{"formula": "LiAg7Mg16Ga8Te32", "sg": "I-42m, no. 121", "xc": "HSEsol", "unit cell volume (128 atoms) [Å³]": 4018, "volume per atom [Å³]": 31.39}
{"formula": "ZrC", "sg": "Immm", "xc": "GGA-PBEsol", "unit cell volume [Å³]": 50.97, "number of formula units Z": 2}
{"formula": "InBNAs", "sg": "R3m", "xc": "PET-MAD-S 1.6 (machine-learned potential)", "unit cell volume (hexagonal axes, Z = 3) [Å³]": 178.2, "volume per atom [Å³]": 14.85}
{"formula": "Ca4Ru4B3C", "sg": "I4mm, no. 107", "xc": "r²SCAN", "unit cell volume (Z = 2) [Å³]": 503.3}
{"formula": "IrPS", "sg": "Pmn21", "xc": "r²SCAN", "unit cell volume [Å³]": 93.90, "number of formula units Z": 2}
{"formula": "Mn3B4", "sg": "Immm, no. 71", "xc": "B3LYP", "unit cell volume [Å³]": 119.1, "number of formula units Z": 2}
{"formula": "Ca2MgMo3O8", "sg": "C2/m, no. 12", "xc": "r2SCAN+U", "unit cell volume (28 atoms) [Å³]": 369.3}
{"formula": "ZnSc3N2", "sg": "P6_3/mmc, no. 194", "xc": "r²SCAN", "unit cell volume [Å³]": 171.6, "number of formula units Z": 2}
{"formula": "Cu4In2Al2S6TeSe", "sg": "P1, no. 1", "xc": "r²SCAN", "unit cell volume (16 atoms) [Å³]": 338.1, "volume per atom [Å³]": 21.13}
{"formula": "bismuth iron oxide", "sg": "R-3c, no. 167", "xc": "MS-PBEl", "unit cell volume (hexagonal axes) [Å³]": 367.6, "number of formula units Z": 6}
{"formula": "BaSn", "sg": "P6_3/mmc, no. 194", "xc": "mBEEF", "unit cell volume [Å³]": 173.1, "number of formula units Z": 2}
{"formula": "Ti3Fe2Pd", "sg": "P4/mmm, no. 123", "xc": "SG4", "unit cell volume (6 atoms) [Å³]": 80.16}
{"formula": "Ca5V4O15", "sg": "P1", "xc": "r²SCAN", "unit cell volume (24 atoms) [Å³]": 283.0, "volume per atom [Å³]": 11.79}
{"formula": "CdZn2SeS2", "sg": "Cc", "xc": "Stillinger-Weber (force field)", "unit cell volume [Å³]": 540.2, "number of formula units Z": 4}
{"formula": "Pd4AgGaP", "sg": "P4/mmm", "xc": "r2SCAN+D3(BJ)", "unit cell volume (Z = 1) [Å³]": 104.3}
{"formula": "DyMn2O5", "sg": "Pbam, no. 55", "xc": "r2SCAN+U", "unit cell volume (Z = 4) [Å³]": 349.4}
{"formula": "Li11Mg2Ga5Al6O24", "sg": "C2/m, no. 12", "xc": "r²SCAN", "unit cell volume (Z = 2) [Å³]": 810.2}
{"formula": "BeRuNOF5", "sg": "P-1, no. 2", "xc": "optB86b-vdW", "unit cell volume [Å³]": 238.5, "number of atoms in the cell": 18}
{"formula": "Zr4PdAg", "sg": "Cmmm, no. 65", "xc": "EAM (force field)", "remark": "doubtful: it relaxed to a cell whose proportions differ from the given one's by over 8%", "unit cell volume [Å³]": 254.1, "number of atoms in the cell": 12}
{"formula": "CaMg2Pt2", "sg": "I4/mmm", "xc": "LDA", "unit cell volume (Z = 2) [Å³]": 195.7}
{"formula": "Zr3Si3N8", "sg": "R-3m", "xc": "PET-OMat-S (machine-learned potential)", "unit cell volume (hexagonal axes, 42 atoms) [Å³]": 466.9}
{"formula": "Ba2SrV2O8", "sg": "R-3m", "xc": "HSE", "unit cell volume (hexagonal axes, 39 atoms) [Å³]": 603.2, "volume per atom [Å³]": 15.47}
{"formula": "SrLaNiO4", "sg": "Cmcm", "xc": "PET-OMat-S (machine-learned potential)", "unit cell volume (Z = 4) [Å³]": 373.0}
{"formula": "cadmium monosulfide", "sg": "P6_3mc, no. 186", "xc": "r2SCAN+D3(BJ)", "unit cell volume (12 atoms) [Å³]": 300.0}